Computed values

When melt-quenched amorphous Si0.77Al0.23O1.37N0.34 is calculated with DFT (r2SCAN) (remark: a learned potential made the glass), the low-frequency dielectric constant is 5.65.